Calculated properties

Formula & Symmetry & Case & Method & Volume that one added Mg atom takes up [Å³] & Change of the cell's net moment with one Mg atom added [μB] \\
\hline
Ba$_2$Ru$_7$O$_{18}$ & P$\bar{1}$ & Mg$_\text{i}$ & r2SCAN & 8.2 & 0.00 \\